We ran PBEsol on LaScO3 (space group P21/m, monoclinic) and found that its cell volume is 155.8 Å³ and its number of atoms in the cell is 10.
We ran r2SCAN on RbHfTi2N4 (space group P21/m) and found that its cell volume V (Z = 2) is 197.8 Å³.
We ran HSE06 on TiMo7 (space group P4/mmm, tetragonal) and found that its cell volume V is 123.1 Å³ and its number of formula units Z is 1.
When YMg2La (space group Fm-3m, cubic) is calculated with SOGGA, the cell volume V is 449.2 Å³ and the number of atoms in the cell is 16.